- BaCuPuSe4 (P21/m): r²SCAN+rVV10 formation energy -1.5 eV/atom
- W2Al3C5 (R-3m): DFT-r2SCAN formation energy 0.2 eV/atom
- Au2CoTe5 (P-1): r²SCAN+rVV10 formation energy -0.1 eV/atom
- MnPt6Rh2 (C2/m): TM (remark: not the ground state; doubtful: it includes the strain energy of another functional's geometry) formation energy -0.1 eV/atom
- Ta3S2 (I4/mmm): r²SCAN+rVV10 formation energy -0.8 eV/atom
- Fe2RbSe2 (I4/mmm): PET-OMat-S (machine-learned potential) formation energy -0.5 eV/atom
- Mg3Mo2O6 (C2/m): r²SCAN+U formation energy -2.5 eV/atom
- AlMn3 (P4/mmm): DFT-r2SCAN (remark: doubtful: a missing or small moment may come from starting with too little spin, or none) formation energy 0.2 eV/atom